First-principles data

Pm-3m TmMg(110) on Pnma La2TiO5(010), fit 2 was studied in r2SCAN+rVV10 (remark: this method failed a lab check: work of separation), where its work of separation per unit area equals 1.57 J/m^2. 2L-PdAsSe was studied in r2SCAN+rVV10 (remark: this method failed a lab check: work of separation), where its separation energy per unit area equals 0.448 J/m^2. Within r2SCAN+rVV10, Fd-3m LuRh2(111) on F-43m CdTe(110) (remark: this method failed a lab check: work of separation) is found to have a work of separation per unit area of 1.82 J/m^2. Within r2SCAN+rVV10, P42/mnm IrO2(110) on Pm-3m BaZrO3(100) (remark: this method failed a lab check: work of separation) is found to have a work of separation per unit area of 2.05 J/m^2. tetragonal TaP(101) on a monoclinic B₄C(010) substrate was studied in r2SCAN+rVV10 (remark: this method failed a lab check: work of separation), where its work of separation per unit area equals 3.30 J/m^2. Within r2SCAN+rVV10, Pm-3m Ca3BiN(110) on P3121 GaAsO4(01-12) is found to have a work of separation per unit area of 1.50 J/m^2 and a minimum distance across the interface d_min of 1.84 angstrom. Fm-3m Ag(110) on I4/mmm Ca4P2O(110), fit 3 was studied in r2SCAN+rVV10 (remark: this method failed a lab check: work of separation), where its work of separation per unit area equals 1.24 J/m^2. Within r2SCAN+rVV10, a Cu₃Au(111) coating on polar orthorhombic hafnia-structured HfO₂(110) (remark: this method failed a lab check: a work of adhesion's change between two substrates) is found to have an interface separation energy of 1.29 J/m^2, a min(W_sep, 2γ_metal) of 1.29 J/m^2 and a contact angle (CA) of 102 °. Cu(111) on Ta3N5(110) (pseudobrookite structure) was studied in r2SCAN+rVV10 (remark: this method failed its lab check), where its interface separation energy equals 1.45 J/m^2, its min(W_sep, 2γ_metal) equals 1.45 J/m^2 and its contact angle (CA) equals 102 °. P-3m1 Ta2C(01-11) on I-42m Cu2CdSiTe4(103) was studied in r2SCAN+rVV10 (remark: this method failed a lab check: work of separation), where its work of separation per unit area equals 1.86 J/m^2. Within r2SCAN+rVV10, cubic GaSb(110) on a rhombohedral LaAlO₃(11-20) substrate is found to have a work of separation per unit area of 0.734 J/m^2, a minimum distance across the interface d_min of 1.94 angstrom and an interfacial dipole of 0.912 eV. tetragonal Nb₅Te₄(110) on an orthorhombic PtSi(011) substrate was studied in r2SCAN+rVV10, where its work of separation per unit area equals 0.985 J/m^2, its minimum distance across the interface d_min equals 2.51 angstrom and its work function of Nb₅Te₄ minus that of PtSi equals -1.01 eV. Pm-3m YMg(110) on Fm-3m SrO(100) was studied in r2SCAN+rVV10 (remark: this method failed a lab check: work of separation), where its work of separation per unit area equals 0.935 J/m^2. hexagonal CdSe(10-10) on a tetragonal La₂O₂Te(101) substrate was studied in r2SCAN+rVV10, where its work of separation per unit area equals 0.81 J/m^2, its minimum distance across the interface d_min equals 2.21 angstrom and its interfacial dipole equals 2.27 eV. Within r2SCAN+rVV10, cubic RuSi(110) on a tetragonal ScVO₄(101) substrate is found to have a work of separation per unit area of 1.20 J/m^2, a minimum distance across the interface d_min of 1.71 angstrom and an interfacial dipole of 1.78 eV. Within r2SCAN+rVV10, bcc Li(110) on a rhombohedral Ti₂O₃(11-20) substrate, fit 4 is found to have a work of separation per unit area of 1.48 J/m^2, a minimum distance across the interface d_min of 1.81 angstrom and a work function of Li minus that of Ti₂O₃ of -0.404 eV. monoclinic Ba₂Bi₂O₅(10-1) on a hexagonal BN(0001) substrate was studied in r2SCAN+rVV10, where its work of separation per unit area equals 0.305 J/m^2, its minimum distance across the interface d_min equals 3.03 angstrom and its interfacial dipole equals -0.217 eV. Fm-3m TaN(100) on Pnma Ca2Si(100) was studied in r2SCAN+rVV10 (remark: this method failed a lab check: work of separation), where its work of separation per unit area equals 1.03 J/m^2. Within r2SCAN+rVV10, hexagonal BaNiO₃(10-10) on an orthorhombic LaFeO₃(110) substrate is found to have a work of separation per unit area of 1.14 J/m^2, a minimum distance across the interface d_min of 2.50 angstrom and an interfacial dipole of -1.40 eV. hexagonal LaZn₅(11-21) on an orthorhombic AlGaN₂(010) [wurtzite (10-10)] substrate was studied in r2SCAN+rVV10 (remark: this method failed a lab check: work of separation), where its work of separation per unit area equals 2.21 J/m^2. Within r2SCAN+rVV10, tetragonal SnO₂(100) on a trigonal ThCu₂P₂(10-11) substrate is found to have a work of separation per unit area of 1.29 J/m^2, a minimum distance across the interface d_min of 2.04 angstrom and an interfacial dipole of 2.16 eV. rhombohedral LaCuO₂(01-12) on a cubic GaAs(110) substrate, fit 2 was studied in r2SCAN+rVV10, where its work of separation per unit area equals 0.650 J/m^2, its minimum distance across the interface d_min equals 1.91 angstrom and its interfacial dipole equals -1.00 eV. Ir(001) on ZrO2(101) (tetragonal zirconia structure) was studied in r2SCAN+rVV10 (remark: this method failed a lab check: a work of adhesion's change between two substrates), where its interface separation energy equals 1.65 J/m^2, its min(W_sep, 2γ_metal) equals 1.65 J/m^2 and its contact angle (CA) equals 122 °. Within r2SCAN+rVV10, orthorhombic AlGaN₂(010) [wurtzite (10-10)] on a cubic BaS(100) substrate is found to have a work of separation per unit area of 0.71 J/m^2, a minimum distance across the interface d_min of 2.43 angstrom and an interfacial dipole of 1.55 eV. rhombohedral Ba₃Nb₂O₈(0001) on a cubic ZrO₂(111) substrate was studied in r2SCAN+rVV10, where its work of separation per unit area equals 0.65 J/m^2, its minimum distance across the interface d_min equals 2.17 angstrom and its interfacial dipole equals -3.21 eV. Within r2SCAN+rVV10, Pnma Ca2SiO4(100) on P-4m2 InGaP2(100) [zincblende (110)] is found to have a work of separation per unit area of 0.60 J/m^2, a minimum distance across the interface d_min of 2.28 angstrom and an interfacial dipole of -2.09 eV. cubic Si(100) on an orthorhombic SiS₂(010) substrate, fit 2 was studied in r2SCAN+rVV10, where its work of separation per unit area equals 0.258 J/m^2, its minimum distance across the interface d_min equals 2.65 angstrom and its interfacial dipole equals 0.541 eV. zinc-blende BeTe(110) on a rhombohedral Th₃N₄(0001) substrate was studied in r2SCAN+rVV10, where its work of separation per unit area equals 0.962 J/m^2, its minimum distance across the interface d_min equals 1.58 angstrom and its interfacial dipole equals 1.25 eV. cubic GaP(110) on an orthorhombic NdGaO₃(001) substrate, fit 2 was studied in r2SCAN+rVV10, where its work of separation per unit area equals 1.57 J/m^2, its minimum distance across the interface d_min equals 1.97 angstrom and its interfacial dipole equals 1.24 eV. P-3m1 Ag2BaS2(0001) on P-3m1 BaMg2P2(0001) was studied in r2SCAN+rVV10, where its work of separation per unit area equals 1.59 J/m^2, its minimum distance across the interface d_min equals 2.52 angstrom and its interfacial dipole equals 0.417 eV. aragonite-type NdBO₃(011) on a TiO₂(100) (P4₂/mnm) substrate was studied in r2SCAN+rVV10, where its work of separation per unit area equals 0.590 J/m^2, its minimum distance across the interface d_min equals 2.71 angstrom and its interfacial dipole equals -0.539 eV. bcc V(100) on a rock-salt MgO(100) substrate, fit 2 was studied in r2SCAN+rVV10 (remark: this method failed a lab check: work of separation), where its work of separation per unit area equals 0.988 J/m^2.